## Co2PdAl4 (Imm2)
DFT-PBEsol results
cell volume V (Z = 2): 184.0 Å³
volume per atom: 13.14 Å³

## RhMn2Si (I-4m2)
DFT (r2SCAN) results
conventional cell volume (Z = 2): 105.4 Å³
volume per atom: 13.18 Å³

## PdNiO (P4/mmm)
DFT (r2SCAN) results
unit cell volume: 34.68 Å³
number of atoms in the cell: 3
volume per atom: 11.56 Å³

## SrTaP2O8 (C2/m)
r2SCAN+D3(BJ)-ATM results
volume of the unit cell (Z = 2): 322.2 Å³

## Au3La3AsP2H3 (R3)
DFT (r2SCAN) results
unit-cell volume (hexagonal axes): 652.5 Å³
number of atoms in the cell: 36

## GaBiCs2Br6 (Fm-3m)
rev-vdW-DF2 results
cell volume V (40 atoms): 1522 Å³
volume per atom: 38.06 Å³

## Hg2Cd5Se7 (R3m)
DFT (r2SCAN) results
volume of the unit cell (hexagonal axes): 1224 Å³
number of formula units Z: 3

## Zn6CdSi42P6 (P-31m)
r2SCAN+rVV10 results
conventional cell volume (Z = 1): 1179 Å³

## CuKO (I4/mmm)
LDA+U results
volume of the conventional unit cell: 438.0 Å³
number of formula units Z: 8

## Na6SbBi (P-6m2)
revPBE results
conventional cell volume (8 atoms): 255.9 Å³

## W4RbCsS12 (F-43m)
DFT-PBEsol results
volume of the unit cell: 1938 Å³
number of formula units Z: 4

## NbYCd2O6 (Cc)
MACE-MPA-0 (machine-learned potential) results
volume of the unit cell: 614.5 Å³
number of formula units Z: 4